{"compound": "Sc₂SbAsSe₄Te₂", "space_group": "No. 6", "method": "PBE+D3(BJ)", "unit cell volume [Å³]": 251.6, "number of formula units Z": 1}